DFT results

When Sc2TiZn6 in P6/mmm is calculated with r²SCAN, the shortest Zn–Zn distance is 2.45 Å, the shortest Ti–Zn distance is 2.89 Å and the shortest Sc–Zn distance is 2.93 Å.
When Y2Ga3Ge in Pmm2 is calculated with r²SCAN, the V/N is 20.6 Å^3/atom.
When MgPd2Ti in P4/mmm is calculated with r²SCAN, the shear modulus G is 28.8 GPa, the modulus of elasticity in tension is 79.3 GPa, the Poisson ratio is 0.38, the calculated density is 7.39 g/cm3, the modulus of hydrostatic compression is 107 GPa and the universal elastic anisotropy (AU) is 5.2.
We ran HSE on Lu3CuGeS7 in P63 (at 5 GPa) and found that its calculated minimum direct band gap is 2.824 eV.
We ran r²SCAN on AgLuSi in P-62m and found that its (1/ρ)(dρ/dT) at 300 K is 0.37 % per K, its resistivity ρ at T = 77 K is 10 micro-ohm cm, its ρ_wire (8 nm, 300 K, best of three axes) is 65 micro-ohm cm, its current-weighted carrier mean free path ℓ (300 K) is 13 nm, its Drude momentum relaxation time at 300 K is 32 fs and its carrier thermal conductivity at 300 K according to the Wiedemann–Franz law is 11 W/(m·K).
When a (100) slab of O4PtSn in Cmmm (6.5 Å film) is calculated with GGA-PBEsol, the specific surface energy is 1.36 J m⁻².
We ran r²SCAN shifted to the HSE06 gap + SOC on AgBi2S5Sb in Cmc2_1 and found that its refractive index na at 589 nm is 4.43, its index of refraction for b-polarized light (589 nm) is 4.43 and its refractive index at 589 nm for light polarized along c is 3.81.
When Se4SnTe in C2/m is calculated with HSE06 + SOC, the Seebeck coeff. (intrinsic, 3rd most conductive direction, 300 K) is -114 uV/K, the Seebeck coeff. (intrinsic, 3rd most conductive direction, 600 K) is -19 uV/K and the Seebeck coeff. (intrinsic, 3rd most conductive direction, 900 K) is 20 uV/K.